{"formula": "F", "sg": "Fmmm, #69", "xc": "HSE06+D3", "computed VBM–CBM gap [eV]": 6.0}
{"formula": "Cd2Cr3O8", "sg": "P-1", "xc": "r2SCAN+U", "computed VBM–CBM gap [eV]": 0.5}